Calculated properties

Pb₂Al₂Te₅ [P3̄m1], element: Te; r2SCAN, with a core hole; mean Te 3d5/2 binding energy with a core hole 572.55 eV; range of the Te 3d5/2 binding energies over the sites 1.58 eV